{"compound": "ZnWN2 (zinc tungsten nitride)", "space_group": "P6_3mc", "system": "electrons in the conduction band", "method": "r²SCAN + SOC", "remark": "The undoped crystal's own electrons and holes change the coefficient by 10 μV/K or more up to 10²⁰ per cm³ at 300 K, up to 10²⁰ at 600 K and up to 10²⁰ at 900 K, and the second set's often at heavier doping and lower temperature too. Those values hang on the overlap, and on giving electrons and holes the same relaxation time. r2SCAN can close a real gap. HSE06 gives these bands a gap of 0.35 eV", "(S²σ/τ)_max at room temperature [×10¹⁰ W/(m K² s)]": 16, "(S²σ/τ)_max at T = 600 K [×10¹⁰ W/(m K² s)]": 47, "(S²σ/τ)_max at T = 900 K [×10¹⁰ W/(m K² s)]": 81}